First-principles data

LaIrBeH in P4/nmm | r2SCAN meta-GGA | net magnetic moment μ: 0.00 μB/atom